compound; symmetry; theory; DOS within ~0.4 eV of E_F [states/eV per atom]; highest zone-center phonon frequency of the computed cell [cm-1]
Zr₆ZnMgO₂; Fm-3m; HSE12; 0.651; 478.9